{"compound": "lanthanum aluminate", "space_group": "R3m, #160", "method": "MACE-MPA-0 (machine-learned potential)", "volume of the unit cell (hexagonal axes) [Å³]": 206.2, "number of atoms in the cell": 15, "volume per atom [Å³]": 13.75}
{"compound": "B2 N1 Sb1", "space_group": "P-6m2, #187", "method": "rev-vdW-DF2", "volume of the unit cell (Z = 1) [Å³]": 61.61, "volume per atom [Å³]": 15.40}
{"compound": "Ba3 Os2 P6 Rh3 Ru1", "space_group": "F222, #22", "method": "r2SCAN+SOC", "volume of the unit cell [Å³]": 1201, "number of formula units Z": 4}
{"compound": "Si1 Sn1", "space_group": "P6_3/mmc, #194", "method": "GFN1-xTB (tight binding)", "volume of the unit cell [Å³]": 76.01, "number of formula units Z": 2}
{"compound": "C1 Ta1 Ti3", "space_group": "C2/m, #12", "method": "r2SCAN", "volume of the unit cell (Z = 4) [Å³]": 302.6}
{"compound": "Br1 C2 Sc2 Ta1", "space_group": "P-3m1, #164", "method": "r2SCAN", "volume of the unit cell (6 atoms) [Å³]": 87.84}
{"compound": "Eu1 N1 Pt1", "space_group": "P4_2/mmc, #131", "method": "r2SCAN", "volume of the unit cell [Å³]": 106.6, "number of atoms in the cell": 6}
{"compound": "Ga7B3", "space_group": "Fm-3", "method": "r2SCAN", "volume of the unit cell [Å³]": 2498, "number of atoms in the cell": 160, "volume per atom [Å³]": 15.61}
{"compound": "Fe1 Ni4 Pd2 Pt1", "space_group": "P2/m, #10", "method": "PBEsol", "remark": "doubtful: it relaxed to a cell whose proportions differ from the given one's by over 8%", "volume of the unit cell (24 atoms) [Å³]": 295.1}
{"compound": "F6 Ga1 K1 Tl2", "space_group": "Fm-3m, #225", "method": "r2SCAN", "volume of the unit cell [Å³]": 677.2, "number of atoms in the cell": 40, "volume per atom [Å³]": 16.93}
{"compound": "Al1 Cu1 S1 Se1", "space_group": "Cm, #8", "method": "LDA", "volume of the unit cell [Å³]": 464.3, "number of formula units Z": 6}
{"compound": "SrCoN", "space_group": "Cmcm", "method": "r2SCAN", "volume of the unit cell [Å³]": 431.8, "number of atoms in the cell": 24, "volume per atom [Å³]": 17.99}